* Ni2SiTe4 in No. 160: r2SCAN+rVV10 volume of the conventional unit cell (hexagonal axes) 1407 Å³, number of formula units Z 9
* NdSmBr5 in No. 11: r2SCAN+rVV10 unit cell volume 422.0 Å³, number of formula units Z 2, volume per atom 30.14 Å³